1. C$_{10}$H$_{8}$Br$_{2}$F$_{2}$N$_{2}$Pd in P$\bar{1}$: hybrid DFT (HSE06) calculated band gap 3.80 eV
2. CaFeO$_{3}$ in R$\bar{3}$c: hybrid DFT (HSE06) calculated band gap 0.00 eV
3. In$_{3}$GaBi$_{4}$ in R$\bar{3}$m: MGGAC calculated band gap 0.00 eV
4. weberite-type Pr$_{3}$NbO$_{7}$: hybrid DFT (HSE06) (remark: 4f levels left out) calculated band gap 4.29 eV
5. AgNbMoAl in P4mm: WC calculated band gap 0.00 eV
6. BaBi$_{2}$O$_{6}$ in P$\bar{3}$1m: DD-r2SCANH with spin-orbit coupling calculated band gap 3.81 eV [experiment: band gap = 1.93 eV (PbSb2O6 type)]
7. TlAg$_{2}$OsCl$_{8}$ in P$\bar{1}$: r2SCAN+rVV10 calculated band gap 0.07 eV
8. Rb$_{4}$IrSbCl$_{12}$ in P4/mmm: hybrid DFT (HSE06) calculated band gap 0.00 eV